{"compound": "Cu6NaSe4", "space_group": "R-3m", "method": "r²SCAN", "L* (CIELAB colour)": 62, "a* value": -3, "b* (CIELAB color)": 13, "chroma (C*ab)": 14}
{"compound": "In2MgCa", "space_group": "Pnma", "method": "r²SCAN", "L* (CIELAB colour)": 87, "a* value": -1, "b* (CIELAB color)": 1, "chroma (C*ab)": 1}